DFT results

DFT (PBE) run on CdMg4O5 (space group R-3m) finished: unit cell volume (hexagonal axes) = 311.5 Å³, number of formula units Z = 3
r2SCAN meta-GGA run on Lu2Cr3O12 (space group Fddd) finished: cell volume V (136 atoms) = 1816 Å³
r²SCAN+rVV10 run on Mo3N4 (space group R-3m) finished: unit cell volume (hexagonal axes, 21 atoms) = 203.5 Å³
DFT (PBEsol) run on TiAl2 (space group Cmmm) finished: volume of the conventional unit cell = 187.1 Å³, number of formula units Z = 4
DFT (PBEsol) run on RuAlN2 (space group P-4m2) finished: unit cell volume (4 atoms) = 43.15 Å³
r2SCAN meta-GGA run on rock salt scandium(III) nitride finished: cell volume = 91.65 Å³, number of atoms in the cell = 8
DFT-LDA run on rock-salt SnSe (space group Fm-3m) finished: volume of the unit cell (8 atoms) = 204.2 Å³
r2SCAN meta-GGA run on LaMgCo4 (space group F-43m) finished: unit cell volume = 365.8 Å³, number of atoms in the cell = 24
DFT-LDA run on Al9CuAgIr (space group P4mm) finished: cell volume V = 176.9 Å³, number of atoms in the cell = 12, volume per atom = 14.74 Å³
r2SCAN meta-GGA run on AuGaClBr3 (space group P1) finished: cell volume V (Z = 1) = 204.2 Å³
DFT (PBEsol) run on ScHgZnAl (space group F-43m) finished: unit-cell volume = 286.1 Å³, number of atoms in the cell = 16
MACE-MPA-0 (machine-learned potential) run on PdLi2I6 (space group I4/mmm) (remark: doubtful: it relaxed to a cell whose proportions differ from the given one's by over 8%) finished: unit-cell volume (18 atoms) = 641.6 Å³, volume per atom = 35.65 Å³
r2SCAN meta-GGA run on Re2NaO7 (space group I4/mmm) finished: volume of the unit cell = 238.6 Å³, number of atoms in the cell = 20
PET-OMAD-S (machine-learned potential) run on Pt4ScY3Sb4 (space group P-43m) finished: conventional cell volume = 271.9 Å³, number of atoms in the cell = 12
r2SCAN meta-GGA run on PtIrHf (space group Cmcm) finished: unit cell volume (Z = 4) = 196.4 Å³
PET-OMAD-S (machine-learned potential) run on Al2GaInSb2As2 (space group Cm) finished: unit-cell volume = 431.4 Å³, number of formula units Z = 2